DFT results

| Crystal | Space group | Functional | Magnetic moment [μB/formula unit] |
|---|---|---|---|
| Sr2Fe2O5 | Pmmm, no. 47 | r²SCAN | 0.00 |